First-principles data

We ran HISS on TaCrPt6 (space group P-6m2) and found that its unit cell volume is 121.5 Å³, its number of formula units Z is 1 and its volume per atom is 15.19 Å³.
We ran PET-OMAD-S (machine-learned potential) on Al2GaP2As (space group Imm2) and found that its unit cell volume (12 atoms) is 253.8 Å³.